DFT results

With r²SCAN+rVV10 shifted to the HSE06 gap, we obtain for (NH₄)₂C₄O₄ (space group C2/m) a static refractive index n(0) of 1.64, an ε∞ of 2.69, a n(589 nm) of 1.67, a long-wavelength birefringence of 0.372, an optical birefringence at 589 nm of 0.407 and an Abbe number Vd of 34. Calculations on tetragonal PbTiO₃(100) deposited on hexagonal ZnS(10-10) [4H polytype] with r²SCAN+rVV10 yield a work of separation W_sep of 0.834 J/m², a closest atomic contact across the interface of 1.99 Å and an interface dipole barrier of -1.10 eV. With r2SCAN, we obtain for La₂TiIr₄Ga₃ (space group P-4m2) a modulus of elasticity in shear of 38.4 GPa, an elastic modulus of 106 GPa, a ν of 0.38, a mass density of 11.3 g/cm3, a bulk modulus −V(∂P/∂V) of 141 GPa and a universal elastic anisotropy (AU) of 0.33. With r2SCAN, we obtain for In₃Ga₃P₄Sb₂ (space group P3m1) a softest optical mode frequency at q = 0 (negative if unstable) of 27.85 cm^-1. With r²SCAN shifted to the HSE06 gap, we obtain for Li₂CuTaS₄ (space group Pmn2₁) an a-axis refractive index at 589 nm of 2.81, a RI at 589 nm (along b) of 2.46 and a c-axis refractive index at 589 nm of 2.76. Calculations on Ba₆NiPdAu₂ (space group R3) with r2SCAN (remark: metallic, and in good metals electrons carry most of the heat) yield a Pugh's ratio B/G of 2.37, a longitudinal sound velocity of 2.46 km s⁻¹, a transverse speed of sound of 1.28 km s⁻¹, an average elastic wave velocity vm of 1.43 km s⁻¹, a Debye temperature of 123 K and a κph,min of 0.23 W/mK. Calculations on Ti₆ZnSi (space group P-6m2) with r2SCAN yield a formation energy from the elements of -0.32 eV/atom. With r2SCAN, we obtain for Mn₂Fe₃Ga₃ (space group Pmmm) a net magnetization of 1.69 μB/atom. Calculations on BaCa₂ZnO₄ (space group Cmmm) with HSE06 yield a calculated energy gap of 3.62 eV. Calculations on CsFe2O4 (space group P6322) with r²SCAN+U yield a max. atomic moment of 3.41 μB, a spontaneous magnetization of 0.00 T and a lowest energy among non-FM spin configurations, referenced to FM of -176 meV per magnetic atom. Calculations on Co₂ClF₃ (space group P-1) with r²SCAN+U+rVV10 yield a mass density of 4.12 g/cm3 and a ΔE vs. competing phases of 28 meV/atom. With r2SCAN, we obtain for Ba₂Al₃Ge (space group Pmm2) a bulk modulus K of 43 GPa. With r²SCAN+rVV10, we obtain for ordered CsCd₀.₅Zn₀.₅Sb (space group Ibam) an opaque-surface solar absorptance α_sol of 66 %, a luminous transmittance of a 10 nm thick film of 38 %, a hyperbolic spectral bandwidth Δ(ħω) of 0.20 eV and an avg. Im ε_inter for λ from 800 to 2500 nm of 1.1. With r2SCAN, we obtain for Mn₃Os₁₃ (space group Amm2) a net magnetization of 0.12 μB/atom. Calculations on Th₆AsSe₂S₃ (space group C2/m) with r2SCAN yield an absorption cross section per unit volume of a small sphere in water from 400 to 700 nm of 38 μm²/μm³ and an absorption cross section per unit volume of a small sphere in water from 700 to 1350 nm of 4.1 μm²/μm³. With r2SCAN, we obtain for corundum Ir₂O₃ a formation energy from the elements of -0.48 eV/atom. With r²SCAN+U, we obtain for K₂AgNiCl₆ (space group I4/m) a formation energy from the elements of -1.36 eV/atom. Calculations on SrBiTaO₆ (space group P-31c) with HSE06 yield a calculated minimum direct band gap of 3.19 eV, a calculated Eg^SOC of 3.13 eV and a calculated smallest direct gap including spin–orbit coupling (SOC) of 3.21 eV. With r2SCAN, we obtain for Mn₆Fe₇ (space group R-3m) a net magnetization of 0.00 μB/atom. With r²SCAN+rVV10, we obtain for C₁₂H₃₀O₂₄Sm₂ (space group P-1) a bulk modulus K of 22 GPa. Calculations on the CoCu₂Al₄(001) surface (space group C2/m) (8.0 Å film) with HSE06 yield a vacuum work function of 3.95 eV. Calculations on LaIr₂Al₃ (space group C2/m) with r2SCAN yield a DOS at the Fermi level (SOC included) of 0.47 per eV per atom and an E_coh with spin-orbit coupling of 5.45 eV/atom. With r²SCAN+rVV10, we obtain for the (110) surface of Bi3SbTe2 (space group C2/c) a surface energy of 0.28 J/m². Calculations on n-type carriers in HgSnS (space group P3m1) with HSE06 with spin–orbit coupling yield a peak relaxation-time-normalized power factor at 600 K with S at least 100 μV K⁻¹ in absolute value of 35 ×10¹⁰ W/(m K² s). With r2SCAN, we obtain for Fr₂RbNbF₆ (space group Fm-3m) a minimum Nb–F interatomic distance of 2.09 Å, a minimum Rb–F interatomic distance of 2.68 Å and a minimum Fr–F interatomic distance of 3.38 Å. With r²SCAN+rVV10, we obtain for Hf₉Re₄O₃ (space group P6₃/mmc) a modulus of elasticity in shear of 98 GPa and an elastic modulus of 254 GPa. Calculations on Al6Sn5 (space group R-3c) with MACE-MPA-0 (machine-learned potential) yield a cell volume per atom of 25.8 Å³ per atom. Calculations on ScVSbO₆ (space group C2/c) with r²SCAN+U yield an average QTAIM charge of Sc of 2.20 e, an average QTAIM charge of V of 2.23 e, an average QTAIM charge of Sb of 3.06 e and an average QTAIM charge of O of -1.25 e. With r2SCAN, we obtain for Nb₃C₂As (space group P6₃/mmc) a plasma energy of 4.61 eV, an rms band velocity at the Fermi level of 3.98 ×10⁵ m/s, a product of electrical resistivity ρ and carrier mean free path λ of 10.7 ×10⁻¹⁶ Ω m², a smallest intraband plasma frequency of 4.41 eV, a maximum plasma energy ħω_p of 4.98 eV and a best-axis ρλ of 10.3 ×10⁻¹⁶ Ω m². With r2SCAN, we obtain for Ag5Zn3 (space group P4/mmm) a reflectance trough wavelength of 420 nm and a reflectance at the dip of 55 %. With r2SCAN, we obtain for Y3Hg2In (space group P4/mmm) a cell volume per atom of 25.8 Å³ per atom. With r2SCAN, we obtain for Gd3Y13O24 (space group C2) (at 600 K) an ω at 50% κph accumulation (100 nm grains) of 65 cm^-1 and an ω at 90% κph accumulation (100 nm grains) of 150 cm^-1.